First-principles data

Formula  Symmetry  Functional  Result
ZnAl2TeSe3  P1  r2SCAN+rVV10  NN Al–Se separation 2.40 angstrom; NN Zn–Se separation 2.47 angstrom; NN Al–Te separation 2.60 angstrom
Cu2Co3MnO8  P2_13  r2SCAN+U  NN Cu–O separation 1.87 angstrom; NN Co–O separation 1.89 angstrom; NN Mn–O separation 1.91 angstrom
CdB5O7F3  Cmc2_1  r²SCAN  NN B–O separation 1.36 angstrom; NN B–F separation 1.42 angstrom; NN Cd–F separation 2.27 angstrom
CaFeOS  P6_3mc  r²SCAN  NN Fe–O separation 1.86 angstrom; NN Ca–O separation 2.29 angstrom; NN Fe–S separation 2.35 angstrom
CuC4NH3I  P-1  r2SCAN+rVV10  NN C–H separation 1.08 angstrom; NN C–N separation 1.33 angstrom; NN Cu–N separation 2.00 angstrom; NN Cu–I separation 2.59 angstrom
K2WO3S  C2/m  r²SCAN  NN W–O separation 1.76 angstrom; NN W–S separation 2.24 angstrom; NN K–O separation 2.72 angstrom
LaNi2Zn  Pmmn  r²SCAN  NN Ni–Zn separation 2.44 angstrom; NN La–Ni separation 2.80 angstrom
garnet-type Ca3In2Si3O12  -  r²SCAN  NN Si–O separation 1.65 angstrom; NN In–O separation 2.15 angstrom; NN Ca–O separation 2.41 angstrom